[DFT-r2SCAN] RaSrCuO3 (space group C2/m): conduction-band density-of-states effective mass = 6.8 m₀, conduction band effective density of states Nc at 300 K = 4.5e+20 cm^-3, separation between the lowest conduction band and the next one of the same spin = 0.00 eV, effective mass of holes = 0.77 m₀, hole density-of-states effective mass = 5.2 m₀, effective valence band density of states (300 K) = 3e+20 cm^-3
[DFT-r2SCAN] Bi5SbWO12 (space group P1, no. 1), +4.5% biaxial strain in (010), no Poisson relaxation: computed VBM–CBM gap = 2.79 eV